DFT results

Compound; Space group; Theory; Remark; Result
ordered Sn0.125Ge0.125Si0.75; Pm; GFN1-xTB (tight binding); -; volume of the conventional unit cell (8 atoms) 185.9 Å³
NbNi; Pmma; DFT (r2SCAN); -; "volume of the conventional unit cell (Z = 2) 56.14 Å³; volume per atom 14.04 Å³"
CeCu4Al; Cmmm; DFT (r2SCAN); -; "volume of the conventional unit cell 189.0 Å³; number of formula units Z 2; volume per atom 15.75 Å³"
Ta5S2; I4/mmm; rev-vdW-DF2; -; "volume of the conventional unit cell 236.6 Å³; number of formula units Z 2; volume per atom 16.90 Å³"
BiS2; P21/m; r2SCAN+rVV10; -; "volume of the conventional unit cell (Z = 4) 295.9 Å³; volume per atom 24.66 Å³"
Na4MnTe2Cl2; I4/mmm; DFT (PBE); not the ground state; "volume of the conventional unit cell (Z = 2) 483.8 Å³; volume per atom 26.88 Å³"
InGaSc4N6; Cm; PET-OMat-S (machine-learned potential); -; volume of the conventional unit cell (24 atoms) 326.6 Å³
P2TeO8; C2/m; MACE-MPA-0+D3(BJ) (machine-learned potential); -; "volume of the conventional unit cell (Z = 4) 558.6 Å³; volume per atom 12.69 Å³"
Ti2Fe3Si; P63/mmc; DFT (PBEsol); -; "volume of the conventional unit cell (12 atoms) 147.5 Å³; volume per atom 12.29 Å³"
Mn3Sn; P63/mmc; MACE-MPA-0 (machine-learned potential); -; "volume of the conventional unit cell (8 atoms) 111.3 Å³; volume per atom 13.91 Å³"
RbMg3CdP3; Pmm2; DFT (LDA); -; volume of the conventional unit cell (8 atoms) 183.3 Å³
Hg2NbCl7; Cc; DFT (r2SCAN); -; "volume of the conventional unit cell 1134 Å³; number of atoms in the cell 40"
Sm8Pd7PbSb16; I-4m2; DFT (r2SCAN); -; volume of the conventional unit cell (64 atoms) 1572 Å³
NaInTe2; I4/mcm; DFT (r2SCAN); -; "volume of the conventional unit cell 509.3 Å³; number of formula units Z 4; volume per atom 31.83 Å³"
FeAl2N3; I-4m2; DFT (r2SCAN); -; volume of the conventional unit cell (Z = 2) 128.0 Å³
Ta2NbB4; Immm; DFT (r2SCAN); -; volume of the conventional unit cell (14 atoms) 145.0 Å³
LaPo; Fm-3m; optB88-vdW; -; "volume of the conventional unit cell (8 atoms) 291.5 Å³; volume per atom 36.44 Å³"
CdTlAs3O6; R3; DFT (LDA); -; "volume of the conventional unit cell (hexagonal axes) 607.1 Å³; number of formula units Z 3; volume per atom 18.40 Å³"
PtGaGe; F-43m; DFT (r2SCAN); -; "volume of the conventional unit cell 212.5 Å³; number of atoms in the cell 12; volume per atom 17.71 Å³"
C18H14N2S4; P21/c; r2SCAN+D4; -; "volume of the conventional unit cell 840.4 Å³; number of formula units Z 2; volume per atom 11.06 Å³"
Zr2HfCu3; P4/mmm; DFT (r2SCAN); -; volume of the conventional unit cell (Z = 1) 102.4 Å³
RhNiCuSi; F-43m; PET-OMat-S (machine-learned potential); -; "volume of the conventional unit cell 191.9 Å³; number of atoms in the cell 16"
spinel MgTi2O4; -; CHGNet 0.3.0 (machine-learned potential); -; volume of the conventional unit cell (56 atoms) 619.2 Å³
1T-SnSSe; -; DFT (LDA); -; volume of the conventional unit cell (3 atoms) 69.80 Å³
MgZr3Sc3Sn; Pm; DFT (LDA); -; "volume of the conventional unit cell 169.9 Å³; number of formula units Z 1"
K2MgCdBi2; P-4m2; DFT (PBEsol); -; volume of the conventional unit cell (6 atoms) 197.3 Å³
RaMgSbH; P3m1; hybrid DFT (HSE06); -; "volume of the conventional unit cell 108.2 Å³; number of atoms in the cell 4"
Li3Zn2In3Se4S4; P21/m; r2SCAN+rVV10; -; volume of the conventional unit cell (Z = 2) 747.8 Å³
Mg4Cd4S5Se3; R3m; DFT (PBEsol); -; "volume of the conventional unit cell (hexagonal axes) 1199 Å³; number of formula units Z 3"
Ca2Ti2O5Se2; C2/m; DFT (r2SCAN); -; "volume of the conventional unit cell 353.8 Å³; number of formula units Z 2"
C7H4I2O; P21; vdW-DF3-opt1; -; "volume of the conventional unit cell 397.7 Å³; number of formula units Z 2"
ScInTe2; R-3m; DFT (r2SCAN); -; volume of the conventional unit cell (hexagonal axes, Z = 3) 370.0 Å³